Compound; Space group; Functional; Re(ε) at 633 nm; Im(ε) at 633 nm
Pd3S2; R32, No. 155; r²SCAN; -4.8; 16
Ti2MoRh; P4/mmm, No. 123; r²SCAN; -3.3; 39
lukkulaisvaaraite (Ag2Pd14Te9); -; r²SCAN; -7.4; 17
Sr2PdAgAl4; Amm2; r²SCAN; -2.5; 10
Ti5Mn4Ru; P4/mmm, No. 123; r²SCAN; 5.8; 18
La2Zn6Ge3; P-62m, No. 189; r²SCAN; 15; 36
LaY2Al; P4/mmm, No. 123; r²SCAN; -1.2; 21
Fe5Al4; I4/mmm; r²SCAN; -2.1; 16
Ba4Bi3; I-43d, No. 220; r2SCAN+rVV10; 13; 8.7
Hg2TeSe; I-42d; r2SCAN+rVV10; 12; 11
ZrTa4Ir5; P4/mmm; r²SCAN; 13; 16
Ti6VRh5; Immm, No. 71; r²SCAN; -8.7; 26
BaMg9In2; I4_1/amd, No. 141; r²SCAN; -20; 25
Pu2TcIn; P4/mmm, No. 123; r²SCAN; -6.6; 25
TiRhCuZn; I-4m2, No. 119; r²SCAN; 5.0; 27
Ti6Si2B; P-62m, No. 189; r²SCAN; -6.5; 20
Ca3NiAl3Ge2; P-62m, No. 189; r²SCAN; 8.0; 27
Chevrel phase HoMo6S8; -; r²SCAN; 22; 13
Mg5Ni9P7; P-6; r²SCAN; -0.24; 12
La2Ag3; Fdd2; r²SCAN; -10; 14
Au2Be; I4/mmm, No. 139; r²SCAN; -19; 5.0
Ag8In2Sn; C2/m, No. 12; r²SCAN; -17; 16
HfTi8; I4/mmm, No. 139; r²SCAN; -1.9; 17
Ni3Cu; P-6m2, No. 187; r²SCAN; -17; 25